DFT results

| Compound | Symmetry | Functional | Remark | Result |
|---|---|---|---|---|
| Ge2N | No. 6 | r²SCAN | - | unit cell volume (Z = 22) 1096 Å³ |
| LiBi2NbO6 | Pm | GGA-PBEsol | - | unit cell volume 160.6 Å³; number of atoms in the cell 10 |
| In2Ga3AlN6 | No. 156 | SevenNet-0 (machine-learned potential) | - | unit cell volume 155.2 Å³; number of atoms in the cell 12 |
| Ru5Co3 | No. 229 | GGA-PBEsol | doubtful | unit cell volume 200.3 Å³; number of atoms in the cell 16; volume per atom 12.52 Å³ |
| CaRuZn2 | No. 123 | SCAN | - | unit cell volume (4 atoms) 68.22 Å³ |
| NaAgSeTe2 | C2/c | r²SCAN | - | unit cell volume 608.7 Å³; number of atoms in the cell 20 |
| aluminum antimonide (AlSb) | No. 216 | r²SCAN | - | unit cell volume 236.4 Å³; number of formula units Z 4 |
| SbGaF6 | R-3 | r²SCAN | - | unit cell volume (hexagonal axes) 337.7 Å³; number of atoms in the cell 24; volume per atom 14.07 Å³ |
| Ba2Li4Sn2SeS5Te2 | Cm | GGA-PBEsol | - | unit cell volume 819.0 Å³; number of formula units Z 2 |
| La8TcNi | No. 119 | r²SCAN | - | unit cell volume 677.8 Å³; number of atoms in the cell 20 |
| BaClBr | No. 129 | vdW-DF-cx | - | unit cell volume 183.2 Å³; number of formula units Z 2; volume per atom 30.53 Å³ |
| Rb4BeP2 | No. 166 | LDA | - | unit cell volume (hexagonal axes) 694.6 Å³; number of formula units Z 3 |